Simulation summary

Formula & Symmetry & Functional & Remark & Result \\
\hline
cesium potassium zirconium fluoride (CsKZrF$_{6}$) & P312 & rev-vdW-DF2 & - & volume of the unit cell 210.7 Å³; number of formula units Z 1 \\
TiSi3C4 & P3m1 & GFN1-xTB (tight binding) & - & volume of the unit cell (Z = 1) 90.57 Å³ \\
rhombohedral SbI$_{3}$ & - & SCAN & - & volume of the unit cell (hexagonal axes, Z = 6) 1041 Å³; volume per atom 43.36 Å³ \\
MgGa$_{2}$SiO$_{6}$ & R3 & WC & - & volume of the unit cell (hexagonal axes) 281.4 Å³; number of atoms in the cell 30 \\
La$_{2}$Se$_{2}$S & R$\bar{3}$m & rVV10 & - & volume of the unit cell (hexagonal axes, 15 atoms) 480.9 Å³; volume per atom 32.06 Å³ \\
La$_{4}$GeP$_{2}$Se & P2/m & r2SCAN & - & volume of the unit cell 230.1 Å³; number of formula units Z 1 \\
Rb$_{2}$SiGeH$_{6}$ & Pm & r2SCAN+SOC & - & volume of the unit cell 186.3 Å³; number of formula units Z 1; volume per atom 18.63 Å³ \\
SnSiGeO$_{6}$ & P1 & BLYP+D3 & - & volume of the unit cell (Z = 1) 129.0 Å³ \\
magnesium lanthanum tin oxide (MgLa$_{2}$SnO$_{6}$) & R$\bar{3}$ & WC & - & volume of the unit cell (hexagonal axes) 388.7 Å³; number of formula units Z 3; volume per atom 12.96 Å³ \\
Ti-Nb-Ru compound Ti$_{2}$Nb$_{3}$Ru$_{5}$ & P4/mmm & PBEsol & - & volume of the unit cell (Z = 1) 149.1 Å³ \\
Hf-Zr-Ni-Al compound Hf$_{2}$ZrNi$_{3}$Al$_{3}$ & Amm2 & PBEsol & - & volume of the unit cell 275.9 Å³; number of atoms in the cell 18 \\
Np-Ga compound NpGa$_{3}$ & P4/mmm & PBEsol & not the ground state & volume of the unit cell 73.75 Å³; number of atoms in the cell 4 \\